DFT results

B4 OZn, Zn-site Pd, sublattice concentration 1/18 by N12 → M_tot per cell 2 μ_B, largest on-site spin moment 1.123 μ_B
BaGaAsO [Cmcm] by r2SCAN+rVV10 → mean atomic volume 20.9 Å³ per atom
Ta(110) bonded to polar orthorhombic hafnia-type HfO2(210) by r2SCAN+rVV10 (remark: this method failed a lab check: a work of adhesion's change between two substrates) → W_sep 1.88 J m⁻², interfacial work of adhesion (bounded above by 2γ of the metal) 1.88 J m⁻², Young contact angle θY 110 °
BiIn2Sb3Te2 [P1] by PET-OMat-S (machine-learned potential) → G_Hill 13.59 GPa, Young's modulus (Voigt–Reuss–Hill average) 33.37 GPa, highest Γ-point phonon frequency of the simulation cell 150.2 1/cm, enthalpy of mixing ΔH_mix from the P-1 end members InSb2Te and InBi2Te -2.489 meV per atom, Poisson's ratio (Voigt–Reuss–Hill average) 0.227, longitudinal sound velocity vl (polycrystalline) 2.384 km s⁻¹
AlPd4ZnZr2 [P-3m1] by r²SCAN → mean ε2 over 800–2500 nm (interband only, no Drude term) 29
Ge2Se3 [R-3m] by r²SCAN → hyperbolic bandwidth 0.00 eV, chroma √(a*² + b*²) 3, L* 71, a* (CIE 1976 L*a*b*) -1, b* 3, smallest eigenvalue of the plasma frequency tensor 3.55 eV
CoY [Pm-3m] by r²SCAN → maximum sphere-projected spin moment 1.44 μ_B
Y2NS [R-3m] by r²SCAN → shear modulus of elasticity 84.5 GPa, elastic modulus 207 GPa, ν 0.23, density ρ 5.24 g cm⁻³, bulk modulus B 126 GPa, A^U 0.25